TaCo2Al5 (I4/mmm) by DFT-r2SCAN -> DOS at EF with SOC 0.14 per eV per atom, cohesive energy including spin-orbit coupling 4.77 eV/atom
Sc3Pt4Al7 (C2/m) by DFT-r2SCAN -> number of 3d electrons per scandium atom in filled states 1.8, Sc 3d-band center vs. EF (occupied states) -2.09 eV, number of 5d electrons per platinum atom in filled states 9.0, Pt 5d-band center vs. EF (occupied states) -4.20 eV, number of 3p electrons per aluminum atom in filled states 2.3, Al 3p-band center vs. EF (occupied states) -3.71 eV
MnAuBr6 (C2/m) by r²SCAN+U+rVV10 -> ⟨V_Bader⟩(Mn) 11.0 Å³, ⟨V_Bader⟩(Au) 22.8 Å³, ⟨V_Bader⟩(Br) 32.8 Å³
HgScAu (P6_3/mmc) by MACE-MPA-0 (machine-learned potential) -> average volume per atom 20.5 Å3/atom
berthierite (FeSb2S4) (Pnma), at 300 K by DFT-r2SCAN -> lattice thermal conductivity κL 1.3 W m-1 K-1, lattice contribution to thermal conductivity in the isotopically pure limit 1.3 W m-1 K-1, lattice thermal conductivity at a grain size of 100 nm 1.0 W m-1 K-1, lattice thermal diffusivity αL 0.75 mm²/s, constant-volume heat capacity 1.73 MJ/(m³ K), heat-capacity-weighted anharmonic linewidth-to-frequency ratio in percent 4.6
Co0.746Pt0.254 (Fm-3m), random alloy by DFT-r2SCAN -> average volume per atom 12.1 Å3/atom
ZnPt2In (Pmm2), on the lattice of MgPt2In by DFT-HSE06 -> lowest q = 0 optical phonon frequency ν_opt (minus sign if imaginary) 25.10 cm-1
Zn2SnSiAs4 (I-4), missing Sn atom, under the most favorable growth conditions for the defect by r²SCAN with HSE06 band edges (remark: further charges may be stable) -> formation energy (charge -4, Fermi level at VBM) 6.71 eV
Na8Cu5O10 (Cm) by DFT-r2SCAN -> magnetic moment per atom 0.00 μB/atom
LiGaH3 (P2_1/c) by r²SCAN shifted to the HSE06 gap -> refractive index n along [010] at λ = 589 nm 1.93, refractive index at 589 nm at 19° to the c axis 1.96, 589 nm refractive index along an indicatrix axis inclined at 35° to a 2.06
CaSn4Te5 (R-3m) by r²SCAN+rVV10 -> calculated band-gap energy 0.42 eV
MnIn2F6 (P-1) by r²SCAN+U (remark: without LO-TO splitting) -> ω_max(Γ) 476 cm-1
Ti2CoNiSi2 (R3m) by DFT-HSE06 -> electronic DOS in a window of about ±0.2 eV centered on the Fermi energy 0.518 states/eV per atom
RbMg2Zn2P3 (R-3m) by DFT-r2SCAN -> mh* (ab plane) 0.71 mₑ, hole effective mass along [001] 3.3 mₑ
TaVGaC (P-3m1) by DFT-r2SCAN (remark: metallic, and in good metals electrons carry most of the heat) -> ratio of bulk modulus to shear modulus 1.69, vl 5.91 km s⁻¹, transverse speed of sound 3.40 km s⁻¹, Debye sound velocity vD 3.78 km s⁻¹, Debye temperature θD 477 K, minimum lattice thermal conductivity κ_min 1.3 W m-1 K-1
CsAcTa2O7 (P4/mmm) by DFT-HSE06 -> calculated direct gap Eg^dir 4.16 eV, calculated band gap in the presence of spin-orbit coupling 3.86 eV, calculated smallest direct gap including spin–orbit coupling (SOC) 3.99 eV